First-principles data

At the GGA-PBEsol level, CsBrCl$_{2}$ (space group R$\bar{3}$m, #166) shows a unit cell volume (hexagonal axes, 12 atoms) of 382.7 Å³.
According to GGA-PBEsol, Co$_{2}$C (space group Pnnm, #58) has a unit cell volume of 52.69 Å³, a number of atoms in the cell of 6 and a volume per atom of 8.782 Å³.
According to r²SCAN, Al$_{3}$Ni$_{7}$ (space group C2/m, #12) has a unit cell volume of 222.4 Å³ and a number of formula units Z of 2.
At the TPSS level, HfReSi (space group P-62m) shows a unit cell volume of 140.4 Å³ and a number of formula units Z of 3.
At the r²SCAN+U+rVV10 level, CrK$_{2}$Br$_{6}$ (space group Fm$\bar{3}$m, #225) shows a unit cell volume of 1049 Å³, a number of formula units Z of 4 and a volume per atom of 29.13 Å³.
At the GGA-PBEsol level, Al$_{2}$NiTi$_{2}$ (space group R3m, #160) shows a unit cell volume (hexagonal axes) of 225.2 Å³, a number of formula units Z of 3 and a volume per atom of 15.01 Å³.
According to r²SCAN+rVV10, AgTe$_{2}$ (space group P$\bar{3}$m1, #164) has a unit cell volume of 78.66 Å³ and a number of atoms in the cell of 3.
At the rev-vdW-DF2 level, VSb$_{3}$Se$_{8}$ (space group R$\bar{3}$m, #166) shows a unit cell volume (hexagonal axes) of 927.8 Å³, a number of atoms in the cell of 36 and a volume per atom of 25.77 Å³.
At the SevenNet-0 (machine-learned potential) level, TaO$_{2}$F (space group P4/mmm, #123) shows a unit cell volume of 62.17 Å³ and a number of formula units Z of 1.
According to r²SCAN, TiMo3Sn2 (space group Pmm2) has a unit cell volume (78 atoms) of 1675 Å³ and a volume per atom of 21.47 Å³.
According to MACE-MPA-0 (machine-learned potential), Ti$_{3}$TaSi$_{2}$Ge$_{2}$ (space group Pmmm, #47) has a unit cell volume of 126.2 Å³ and a number of atoms in the cell of 8.
According to r²SCAN, SnCaO$_{2}$ (space group R3m, #160) has a unit cell volume (hexagonal axes) of 202.1 Å³ and a number of atoms in the cell of 12.
According to GGA-PBEsol, GaInNAs (space group P3m1, #156) has a unit cell volume (Z = 3) of 226.2 Å³ and a volume per atom of 18.85 Å³.
According to PBE+U, MoNa$_{3}$O$_{4}$Cl (space group P4/nmm, #129) has a unit cell volume (18 atoms) of 311.4 Å³.
At the r²SCAN level, LaFeSi2 (space group Cmcm) shows a unit cell volume (Z = 4) of 297.6 Å³ and a volume per atom of 18.60 Å³.
According to GGA-PBEsol, Ni$_{7}$Co (space group I4/mmm, #139) has a unit cell volume of 165.9 Å³ and a number of atoms in the cell of 16.
According to GGA-PBEsol, VAlO$_{4}$ (space group F$\bar{4}$3m, #216) has a unit cell volume of 505.2 Å³ and a number of atoms in the cell of 24.
According to GGA-PBEsol, Al$_{6}$ZrHf$_{3}$Sc$_{2}$ (space group Imm2, #44) has a unit cell volume (24 atoms) of 444.4 Å³.
According to GGA-PBE, GaCo$_{2}$Li (space group Fm$\bar{3}$m, #225) has a unit cell volume of 182.1 Å³ and a number of atoms in the cell of 16.
According to r²SCAN+D4, Sb$_{4}$S$_{3}$ (space group R$\bar{3}$m, #166) has a unit cell volume (hexagonal axes, 21 atoms) of 559.9 Å³.
At the GGA-PBEsol level, Al$_{2}$Ni (space group Fm$\bar{3}$m, #225) shows a unit cell volume (12 atoms) of 178.7 Å³.
At the r²SCAN level, Al$_{2}$Ir$_{2}$Sc (space group P4/mbm, #127) shows a unit cell volume (Z = 2) of 153.0 Å³.
At the GGA-PBE level, YScInN3 (space group Imm2) shows a unit cell volume (12 atoms) of 156.6 Å³.
According to GGA-PBEsol, Ga$_{6}$Ag$_{2}$AuPd (space group P2, #3) has a unit cell volume of 175.3 Å³, a number of formula units Z of 1 and a volume per atom of 17.53 Å³.